| Compound | Symmetry | Case | Method | Remark | Energy of the lowest plasmon for the best-conducting or the mean polarisation [eV] |
|---|---|---|---|---|---|
| HfBF | P-3m1, no. 164 | wavelength: 633, thickness: 10 | PBEsol, for the best-conducting or the mean polarisation | - | 15.59 |
| ZrNbP | Pnma, no. 62 | - | r²SCAN, for the best-conducting or the mean polarisation | above a zero of ε1 at 0.76 eV that is too damped to count | 19.69 |